1. monoclinic GeSi7 (Pm): GGA-PBEsol unit cell volume 162.5 Å³, number of atoms in the cell 8, volume per atom 20.32 Å³
2. rhombohedral NaInSe2 (R-3m): GGA-PBE unit cell volume (hexagonal axes) 297.7 Å³, number of formula units Z 3
3. trigonal RbGaGeBr6 (P312): LDA unit cell volume (Z = 1) 292.6 Å³, volume per atom 32.52 Å³
4. monoclinic Rb2VBr4I2 (C2/m): HSE (remark: doubtful: the cell isn't fully relaxed) unit cell volume (18 atoms) 649.8 Å³
5. rhombohedral MgSc2HfO6 (R-3): PET-OMAD-S+D3(BJ) (machine-learned potential) unit cell volume (hexagonal axes) 349.8 Å³, number of formula units Z 3, volume per atom 11.66 Å³
6. HgSnGePAs (Pm): GGA-PBEsol unit cell volume (Z = 1) 119.5 Å³, volume per atom 23.91 Å³
7. monoclinic FeVTe3 (P2_1/m): r2SCAN+rVV10 unit cell volume 260.0 Å³, number of atoms in the cell 10
8. tetragonal CrNbSe2O10 (P4): GGA-PBEsol unit cell volume (14 atoms) 169.9 Å³
9. rhombohedral SrYAlGa3 (R3m): HSE unit cell volume (hexagonal axes, Z = 3) 381.7 Å³
10. trigonal In6Ga6O15(AsO4)2 (P321): r2SCAN+rVV10 unit cell volume 430.3 Å³, number of atoms in the cell 37
11. SrCaZr2O6 (Pmc21): r²SCAN unit cell volume 268.0 Å³, number of formula units Z 2, volume per atom 13.40 Å³
12. Pd (Cmcm): GGA-PBEsol unit cell volume (8 atoms) 116.6 Å³
13. triclinic Te2Se (P1): GGA-PBE unit cell volume 94.85 Å³, number of formula units Z 1, volume per atom 31.62 Å³
14. ilmenite cadmium titanate: r2SCAN+U+rVV10 unit cell volume (hexagonal axes) 352.2 Å³, number of formula units Z 6, volume per atom 11.74 Å³
15. monoclinic Pd7CuAu (Cm): EAM (force field) unit cell volume 264.5 Å³, number of formula units Z 2
16. tetragonal sodium indate (I-42d): PET-OMat-S (machine-learned potential) (remark: doubtful: it relaxed to a cell whose proportions differ from the given one's by over 8%) unit cell volume (16 atoms) 264.7 Å³, volume per atom 16.54 Å³
17. Sc2In3GaN6 (C2/m): r²SCAN unit cell volume (24 atoms) 280.7 Å³
18. orthorhombic CrPd2 (Cmcm): r²SCAN (remark: not the ground state) unit cell volume 179.7 Å³, number of formula units Z 4, volume per atom 14.98 Å³
19. trigonal PdNi2 (P-3m1): SevenNet-l3i5 (machine-learned potential) unit cell volume (Z = 1) 38.01 Å³, volume per atom 12.67 Å³
20. filled skutterudite EuPt4Ge12: r²SCAN unit cell volume (Z = 2) 649.4 Å³
21. tetragonal CeC2 (I4/mmm): r2SCAN+rVV10 unit cell volume (6 atoms) 91.38 Å³
22. rhombohedral Li2ClBr (R-3m): r²SCAN unit cell volume (hexagonal axes, 12 atoms) 220.6 Å³
23. TaMoS4 (Pm): optB88-vdW unit cell volume (Z = 1) 113.9 Å³
24. Rb3Pt2O6 (R-3): r²SCAN unit cell volume (hexagonal axes) 1199 Å³, number of formula units Z 6, volume per atom 18.16 Å³